Simulation summary

Formula	Symmetry	System	Functional	Third-order anharmonic force in classically sampled thermal configurations as a percent of the harmonic force	Four-phonon percentage of the total scattering rate of heat-carrying phonons	Percentage contribution of tunneling to thermal conductivity
Ba2AlRuO6	R-3m	T/K = 600	DFT-r2SCAN	21	10	23
ZrAsO4	Cm	at 600 K	DFT-r2SCAN	21	25	24
half-Heusler HfIrSb	-	T/K = 600	DFT-r2SCAN	17	12	1
La2ScAlO6	P2_1/c	T/K = 300	DFT-r2SCAN	12	7	12